Computed values

Q: What does r2SCAN+rVV10 give for non-crystalline Ta14.2Ti11.8Ge5O69 (remark: a learned potential made the glass)?
A: The density is 5.76 g/cm³.

Task: estimate the r2SCAN+rVV10 result for non-crystalline Hf17.7Ta13.4O68.9 (remark: a learned potential made the glass).
Answer: density 8.44 g/cm³

Task: estimate the DFT-r2SCAN result for cubic germanium selenide.
Answer: density 5.67 g/cm³, energy above competing phases 100 meV/atom, cohesive energy 3.34 eV/atom and states at Fermi level 0.00 per eV per atom
Experimentally, GeSe (Pnma) has a density of 5.6 g/cm³ and a cohesive energy of 642 kJ/mol (heats of formation).

Task: estimate the r2SCAN+rVV10 result for non-crystalline SbSe (atomic ratio Sb:Se = 27:73).
Answer: density 4.95 g/cm³

Task: estimate the DFT-r2SCAN result for TiNb4MoSn2 (R3m).
Answer: density 8.60 g/cm³, energy above competing phases 193 meV/atom, cohesive energy 5.38 eV/atom and states at Fermi level 1.07 per eV per atom

Q: What does DFT-r2SCAN give for MoCo3Ni3 (P63/m)?
A: The density is 9.45 g/cm³, the energy above competing phases is 51 meV/atom, the cohesive energy is 4.81 eV/atom and the states at Fermi level is 0.62 per eV per atom.

Q: What does r2SCAN+rVV10 give for Ag2ScSbO5 (I4/mmm)?
A: The density is 5.52 g/cm³, the energy above competing phases is 284 meV/atom and the cohesive energy is 4.58 eV/atom.

Q: What does DFT-r2SCAN give for Ca2Cu2Si (I4/mmm)?
A: The density is 3.80 g/cm³, the energy above competing phases is 252 meV/atom, the cohesive energy is 3.42 eV/atom and the states at Fermi level is 0.32 per eV per atom.

Q: What does DFT-r2SCAN give for TaSiO4 (P1)?
A: The density is 5.44 g/cm³, the energy above competing phases is 63 meV/atom and the cohesive energy is 6.91 eV/atom.

Task: estimate the DFT-r2SCAN result for a-FeGaB (atomic ratio Fe:Ga:B = 59:6:35) (remark: a learned potential made the glass).
Answer: density 7.02 g/cm³

Task: estimate the rev-vdW-DF2 result for TaPtS4 (P2/m).
Answer: density 7.069 g/cm³, mean distance to the nearest neighbour 2.436 Å, lattice constant a 5.619 Å, lattice constant b 3.513 Å, lattice constant c 6.000 Å and β of the conventional cell 90.43 °

Task: estimate the r2SCAN+rVV10 result for non-crystalline Hf22Ba9.9Zr2.6Si2.2O63.4 (remark: a learned potential made the glass).
Answer: density 7.255 g/cm³, Young's modulus 85.476 GPa, mean coordination of the cations 6.267, mean bond length 2.305 Å and formation energy -3.571 eV/atom

Task: estimate the DFT-r2SCAN result for Sr2CuF8 (C2/m).
Answer: density 4.65 g/cm³

Q: What does r2SCAN+U give for Li2ZnTiO4 (Pmn21)?
A: The density is 3.59 g/cm³ and the energy above competing phases is 33 meV/atom.

Q: What does DFT-r2SCAN give for CaVOSe2 (C2/m)?
A: The density is 4.83 g/cm³.

Q: What does r2SCAN+U give for FeOsO4 (P21212)?
A: The density is 8.16 g/cm³ and the energy above competing phases is -27 meV/atom.

Task: estimate the DFT-r2SCAN result for NiCu3 (Fm-3m) (remark: elastically unstable).
Answer: density 9.27 g/cm³

Task: estimate the DFT-r2SCAN result for FePdAs (I-4m2).
Answer: density 8.13 g/cm³, cohesive energy 3.99 eV/atom and states at Fermi level 0.692 per eV per atom

Q: What does r2SCAN+rVV10 give for non-crystalline B16.4Zn12Si11.6O59.9 (remark: a learned potential made the glass)?
A: The density is 2.987 g/cm³, the Young's modulus is 52.387 GPa, the mean coordination of the cations is 3.689, the mean bond length is 1.660 Å and the formation energy is -2.428 eV/atom.

Task: estimate the r2SCAN+U result for SrTi3O4 (P21/m).
Answer: density 4.73 g/cm³ and energy above competing phases 68 meV/atom

Q: What does DFT-PBEsol give for B1 zinc oxide?
A: The density is 6.923 g/cm³, the mean distance to the nearest neighbour is 2.137 Å, the lattice constant a is 4.274 Å and the shortest distance from Zn to another atom is 2.137 Å.
Experiment gives it a density of 6.91 g/cm³ (rock salt) and a = 4.275 Å (rocksalt, high-pressure phase, zero-pressure cell, X-ray diffraction).

Task: estimate the DFT-r2SCAN result for Ti4GeSb2 (I4/mcm).
Answer: density 6.33 g/cm³, energy above competing phases 39 meV/atom, cohesive energy 4.57 eV/atom and states at Fermi level 0.77 per eV per atom

Q: What does DFT-r2SCAN give for Li5Y5Al4Si2P4N20 (I-4)?
A: The density is 4.03 g/cm³, the energy above competing phases is 52 meV/atom and the cohesive energy is 5.38 eV/atom.

Task: estimate the DFT-r2SCAN result for Fe6Co (R-3).
Answer: density 8.08 g/cm³